1. α-LiFeO2-type LiInO2: PBEsol lowest optical phonon at the zone centre (negative if imaginary) 125.7 cm⁻¹
2. L12 LaPd3: AM05 lowest optical phonon at the zone centre (negative if imaginary) 104.2 cm⁻¹
3. α-Sn (Fd-3m), -3% biaxial strain in the (001) plane: MACE-MPA-0 (machine-learned potential) lowest optical phonon at the zone centre (negative if imaginary) 156.5 cm⁻¹
4. titanium niobium aluminum carbide (TiNbAlC) (P-6m2): PBEsol lowest optical phonon at the zone centre (negative if imaginary) 89.72 cm⁻¹, resistivity from phonons at 300 K (in the basal plane) 18.71 μΩ cm, resistivity from phonons at 300 K (along c) 37.18 μΩ cm, electron-phonon coupling constant λ 0.218, electrons' mean free path at 300 K 10.13 nm [measured: TiNbAlC (P63/mmc): resistivity = 78 μΩ cm (300 K)]
5. C15 ZrV2 (Fd-3m), on the lattice of ZrMo2: PET-OMat-S (machine-learned potential) lowest optical phonon at the zone centre (negative if imaginary) 20.87 cm⁻¹
6. HfSiC2 (R3m): PBE lowest optical phonon at the zone centre (negative if imaginary) 134.4 cm⁻¹
7. AlCu2 (I4/mmm): PBEsol lowest optical phonon at the zone centre (negative if imaginary) 196.6 cm⁻¹
8. Tl (P63/mmc), at 1 GPa: PBEsol lowest optical phonon at the zone centre (negative if imaginary) 33.92 cm⁻¹
9. ordered W0.5Mo0.5S1.25Se0.75 (P3m1), +3.6% biaxial strain in the (0001) plane, other dimensions held: GFN1-xTB (tight binding) (remark: doubtful: it relaxed to a cell whose proportions differ from the given one's by over 8%) lowest optical phonon at the zone centre (negative if imaginary) 10.54 cm⁻¹
10. Cs2GeCl6 (Fm-3m): PBEsol lowest optical phonon at the zone centre (negative if imaginary) 50.03 cm⁻¹, mean lattice thermal conductivity at 300 K 0.526 W/(m K), mean lattice thermal conductivity at 300 K with a single isotope of each element 0.530 W/(m K)
11. lead titanium sulfide (PbTiS3) (P4mm): PBEsol lowest optical phonon at the zone centre (negative if imaginary) 29.95 cm⁻¹
12. zirconium vanadium silicide (ZrVSi2) (P4/mmm): PBEsol lowest optical phonon at the zone centre (negative if imaginary) 99.82 cm⁻¹
13. InYNAs (P3m1): PBEsol lowest optical phonon at the zone centre (negative if imaginary) 78.60 cm⁻¹
14. ordered Sc0.25Ga0.25Al0.5N (R3m): PET-OMat-S (machine-learned potential) lowest optical phonon at the zone centre (negative if imaginary) 119.6 cm⁻¹, mean lattice thermal conductivity at 300 K 8.577 W/(m K), lattice thermal conductivity across the c axis at 300 K 10.20 W/(m K), mean lattice thermal conductivity at 300 K with a single isotope of each element 8.600 W/(m K)
15. AlBNSb (Pmm2): PET-OMat-S (machine-learned potential) lowest optical phonon at the zone centre (negative if imaginary) 51.13 cm⁻¹
16. SrCeO3 (P3m1), +2.4% biaxial strain in the (0001) plane, other dimensions held: PBE lowest optical phonon at the zone centre (negative if imaginary) 97.88 cm⁻¹, mean electronic relative permittivity 5.815, long-wavelength refractive index (mean over directions) 2.411